- monoclinic Sb$_2$S$_3$ (C2/m, monoclinic), antisite S on the Sb sublattice, lattice site 4i, frac. coords [0.01, 0, 0.29]: r²SCAN+rVV10 with HSE06 band edges (remark: further charges may be stable) transition level ε(+/-) measured from the VBM 0.65 eV, transition level ε(+/-) measured down from the CBM 1.11 eV
- tetragonal Ba$_2$Pd$_3$SnSb$_4$ (P$\bar{4}$m2, tetragonal): r²SCAN+rVV10 ε$_2$^inter(3 eV) 11, ε$_2$^inter(5 eV) 7.6
- monoclinic Rh$_4$Si$_3$Sb (Pm, monoclinic): r2SCAN Sb 5p orbital occupancy per atom 3.1, occupied Sb 5p band centre relative to E$_F$ -4.35 eV
- tetragonal MgHgTe$_2$ (P$\bar{4}$m2, tetragonal): r²SCAN+rVV10 band gap pressure coefficient 69.9 meV/GPa, calculated derivative of the band gap with respect to ln V -2.83 eV, calculated volume deformation potential of the minimum direct band gap -2.83 eV, K 40.5 GPa
- hexagonal FeAl$_2$Si (P6$_3$/mmc, hexagonal), nonmagnetic calculation: r2SCAN V/N 13.1 Å^3/atom
- ZrTiPt2Si2 (P-4m2), -2.4% biaxial strain in the (100) plane, other dimensions held: HSE06 calculated smallest direct gap 1.776 eV
- rhombohedral CaAl$_2$As$_2$ (R$\bar{3}$m, rhombohedral), +1.8% shear, axes [1$\bar{1}$00] and [11$\bar{2}$0]: LDA ΔE vs. the undeformed cell 1.156 meV per atom, shear stress σ$_s$ 0.920 GPa
- TiCuSn (P63/mmc): r2SCAN maximum ρλ over the transport axes 61.1 ×10⁻¹⁶ Ω m²
- MnO(SO4) (C2/c): r²SCAN+U Mn 3d orbital occupancy per atom 4.8, centroid of the occupied Mn 3d PDOS (E$_{VBM}$ = 0) -4.28 eV, S 3p orbital occupancy per atom 1.2, centroid of the occupied S 3p PDOS (E$_{VBM}$ = 0) -7.74 eV, O 2p orbital occupancy per atom 4.8, centroid of the occupied O 2p PDOS (E$_{VBM}$ = 0) -4.01 eV
- Ti3SnCN (P-3m1): r2SCAN ħω_p 3.67 eV, rms electron group velocity at E$_F$ 3.94 ×10⁵ m/s, ρλ 16.0 ×10⁻¹⁶ Ω m², minimum plasma frequency 2.33 eV, maximum Drude plasma frequency 4.19 eV, resistivity × MFP along the best axis 12.1 ×10⁻¹⁶ Ω m²
- monoclinic AuZnInSe$_3$ (Cm, monoclinic): PBEsol (remark: without LO-TO splitting) maximum zone-center phonon frequency (no LO-TO splitting) 226 cm-1
- Bi4Se3S3 (Pmc21), holes: HSE06 + spin-orbit coupling 300 K Seebeck coefficient when doped to 1e+18 carriers per cubic centimeter 509 uV/K, 300 K Seebeck coefficient when doped to 1e+19 carriers per cubic centimeter 314 uV/K, 300 K Seebeck coefficient when doped to 1e+20 carriers per cubic centimeter 140 uV/K, 300 K Seebeck coefficient when doped to 1e+21 carriers per cubic centimeter 41 uV/K
- CuHg2GaSe4 (I-42m), holes: r²SCAN + spin-orbit coupling (remark: The undoped crystal's own electrons and holes change the coefficient by 10 μV/K or more up to 10¹⁹ per cm³ at 300 K, up to 10²⁰ at 600 K and up to 10²⁰ at 900 K, and the second set's often at heavier doping and lower temperature too. Those values, of which some even have their sign reversed, hang on the gap, and on giving electrons and holes the same relaxation time. r2SCAN can close a real gap) 900 K Seebeck coefficient when doped to 1e+18 carriers per cubic centimeter -59 uV/K, 900 K Seebeck coefficient when doped to 1e+19 carriers per cubic centimeter -37 uV/K, 900 K Seebeck coefficient when doped to 1e+20 carriers per cubic centimeter 169 uV/K, 900 K Seebeck coefficient when doped to 1e+21 carriers per cubic centimeter 162 uV/K
- Y2Au6In (C2/m): r2SCAN Y 4d partial density of states at the Fermi level per eV per Y atom 0.58, Au 5d partial density of states at the Fermi level per eV per Au atom 0.052, In 5s partial density of states at the Fermi level per eV per In atom 0.077, In 5p partial density of states at the Fermi level per eV per In atom 0.43
- InGa3O6 (R-3), temperature: 300, bands: hse06, carriers: electrons, doping: 19: strained cells' stresses (r²SCAN) input longitudinal modulus for the AMSET calculation 333 GPa
- trigonal CsBiMo$_2$O$_8$ (P$\bar{3}$, trigonal): r2SCAN centroid of the Cs-projected phonon DOS 50 cm-1, centroid of the Bi-projected phonon DOS 96 cm-1, centroid of the Mo-projected phonon DOS 290 cm-1, centroid of the O-projected phonon DOS 388 cm-1